Calculated properties

cubic perovskite rubidium calcium chloride was studied in DFT-LDA, where its unit cell volume (Z = 1) equals 142.4 Å³.